Calculated properties

Within HSE06 + spin-orbit coupling, the Hg<sub>0.125</sub>Zn<sub>0.875</sub>S<sub>0.1875</sub>Se<sub>0.8125</sub>/CdS heterojunction, (001) orientation, at the in-plane lattice constant of GaAs is found to have an electron barrier from the first layer into the second of -0.522 eV, a hole barrier from the first layer into the second of 0.578 eV, a theoretical first layer's gap of 1.986 eV and a theoretical second layer's gap of 2.043 eV.

LaIn0.5Lu0.5O3/LaScO3 on LaScO3(001) was studied in a dielectric-dependent hybrid + spin-orbit coupling (remark: this method failed a lab check: barrier for electrons), where its electron barrier from the first layer into the second equals -0.136 eV.

the K<sub>0.5</sub>Ag<sub>0.5</sub>Ta<sub>0.75</sub>Nb<sub>0.25</sub>O<sub>3</sub>/Ba<sub>0.5</sub>Pb<sub>0.5</sub>TiO<sub>3</sub> heterojunction, (001) orientation, at the in-plane lattice constant of SrTiO<sub>3</sub> was studied in a dielectric-dependent hybrid + spin-orbit coupling (remark: this method failed a lab check: barrier for electrons), where its electron barrier from the first layer into the second equals 0.037 eV.

Within HSE06 + spin-orbit coupling, the ZnSe<sub>0.6875</sub>Te<sub>0.3125</sub>/Hg<sub>0.4375</sub>Zn<sub>0.5625</sub>S<sub>0.5625</sub>Se<sub>0.4375</sub> heterojunction, (001) orientation, at the in-plane lattice constant of ZnSe<sub>0.6875</sub>Te<sub>0.3125</sub> is found to have an electron barrier from the first layer into the second of -0.997 eV, a hole barrier from the first layer into the second of 0.460 eV, a theoretical first layer's gap of 1.869 eV and a theoretical second layer's gap of 1.333 eV.